Within DFT-r2SCAN, MgZnSe2 [Pmc21] is found to have a total magnetic moment of 0.00 μB per formula unit.